Within r2SCAN+rVV10 with HSE06 band edges, BaWO$_4$(101) on a TiO$_2$(101) (I4$_1$/amd) substrate is found to have a valence offset (film less substrate) of -0.74 eV and a conduction offset (film less substrate) of 1.88 eV.